Simulation summary

With DFT-r2SCAN, we obtain for Li3NbSeTe3 (space group #160) a volume of the unit cell (hexagonal axes, 24 atoms) of 669.7 Å³.

Calculations on MgRh2Sn4 (space group R-3m) with DFT-PBEsol yield a volume of the unit cell (hexagonal axes) of 453.6 Å³ and a number of atoms in the cell of 21.

Calculations on AlGa3Sb4 (space group #215) with DFT (LDA) yield a volume of the unit cell of 223.4 Å³, a number of atoms in the cell of 8 and a volume per atom of 27.92 Å³.

Calculations on GeSiO4 (space group F-43m) with SCAN yield a volume of the unit cell of 447.3 Å³ and a number of formula units Z of 4.

With DFT-r2SCAN, we obtain for Cd4Se3Te (space group #160) a volume of the unit cell (hexagonal axes) of 728.9 Å³, a number of formula units Z of 3 and a volume per atom of 30.37 Å³.

Calculations on Bi2Cu2O5Br (space group P4/mmm) with r²SCAN+rVV10 yield a volume of the unit cell (10 atoms) of 153.7 Å³.

Calculations on ScAlSi2 (space group P-3m1) with DFT (LDA) yield a volume of the unit cell (8 atoms) of 135.4 Å³.

With MACE-MPA-0 (machine-learned potential), we obtain for Sc3InBi2O4 (space group #38) a volume of the unit cell of 366.6 Å³ and a number of atoms in the cell of 20.

Calculations on LiHfRhSn (space group #216) with vdW-DF3-opt1 yield a volume of the unit cell of 260.8 Å³ and a number of formula units Z of 4.

Calculations on AlOCl (space group #59) with revPBE+D3 yield a volume of the unit cell (Z = 2) of 88.68 Å³ and a volume per atom of 14.78 Å³.

With DFT-r2SCAN, we obtain for TiMo2 (space group #139) a volume of the unit cell of 94.14 Å³ and a number of atoms in the cell of 6.

With DFT-PBEsol, we obtain for B2 ScRu a volume of the unit cell (Z = 1) of 31.82 Å³ and a volume per atom of 15.91 Å³.

With revTPSS, we obtain for diamond-structure Pb a volume of the unit cell of 332.1 Å³ and a number of atoms in the cell of 8.

Calculations on YInN2 (space group R-3m) with DFT-PBE yield a volume of the unit cell (hexagonal axes, Z = 3) of 167.6 Å³ and a volume per atom of 13.96 Å³.

With DFT-PBEsol, we obtain for La2Zn5In (space group #38) a volume of the unit cell (Z = 2) of 328.0 Å³ and a volume per atom of 20.50 Å³.

Calculations on MgCdS2 (space group P3m1) with RPBE yield a volume of the unit cell of 102.6 Å³ and a number of formula units Z of 1.